Simulation summary

TlAsO3 (No. 148) | r²SCAN+rVV10 | distance to the next valence band: 1.83 eV
NdPm2SmN4 (No. 10) | r²SCAN | distance to the next valence band: 0.00 eV
double perovskite Ba2HoSbO6 | r²SCAN | distance to the next valence band: 0.00 eV
Ca2Ag3F7 (No. 36) | r²SCAN | distance to the next valence band: 0.00 eV
FrTbCdSe3 (No. 63) | r²SCAN+rVV10 | distance to the next valence band: 0.00 eV
Ca3In2P4 (No. 15) | r²SCAN | distance to the next valence band: 0.30 eV
Ba2TiOF6 (No. 9) | r²SCAN | distance to the next valence band: 0.03 eV
LaInS2 (P63/mmc) | r²SCAN+rVV10 | distance to the next valence band: 1.03 eV
caesium hydrogen monofluorophosphate (CsHPO3F) (No. 2) | r²SCAN | distance to the next valence band: 0.27 eV
KErP4O12 (No. 4) | r²SCAN | distance to the next valence band: 0.01 eV
Hf2RuPdBi2 (I-42d) | r²SCAN | distance to the next valence band: 0.00 eV
Sn2OF2 (No. 137) | r²SCAN | distance to the next valence band: 0.00 eV
defect chalcopyrite HgAl2S4 | r²SCAN | distance to the next valence band: 0.16 eV
Ba2AlSbSe5 (No. 36) | r²SCAN+rVV10 | distance to the next valence band: 0.09 eV
La2SiAt2 (P-3m1) | r²SCAN+rVV10 | distance to the next valence band: 0.00 eV
SnSbO2Br (Cmcm) | r²SCAN | distance to the next valence band: 0.00 eV
Ga3O3N (No. 166) | r²SCAN | distance to the next valence band: 0.00 eV
Sc2OSe2 (No. 12) | r²SCAN | distance to the next valence band: 0.02 eV
C14H17NO3 (No. 9) | r²SCAN+rVV10 | distance to the next valence band: 0.00 eV
Rb3LuV2O8 (No. 164) | r²SCAN | distance to the next valence band: 0.00 eV
Sr7ZrN6 (No. 60) | r²SCAN | distance to the next valence band: 0.00 eV
C10H9NO3 (P-1) | r²SCAN+rVV10 | distance to the next valence band: 0.02 eV
cesium metaniobate (CsNbO3) (No. 14) | r²SCAN | distance to the next valence band: 0.00 eV
K2TeI4Cl2 (No. 12) | r²SCAN+rVV10 | distance to the next valence band: 0.39 eV
CdAt (No. 164) | r²SCAN+rVV10 | distance to the next valence band: 0.75 eV
NaP5 (Pnma) | r²SCAN | distance to the next valence band: 0.00 eV
La2AgBiS5 (No. 62) | r²SCAN | distance to the next valence band: 0.12 eV
Rb4K2SbAs (No. 187) | r²SCAN+rVV10 | distance to the next valence band: 0.00 eV
niobium(V) oxytriiodide (NbOI3) (No. 5) | r²SCAN+rVV10 | distance to the next valence band: 0.14 eV
C15H10BrClO (No. 2) | r²SCAN+rVV10 | distance to the next valence band: 0.11 eV
C10H8O2 (P-1) | r²SCAN+rVV10 | distance to the next valence band: 0.00 eV
SrZnHf2N4 (Cmcm) | r²SCAN | distance to the next valence band: 0.01 eV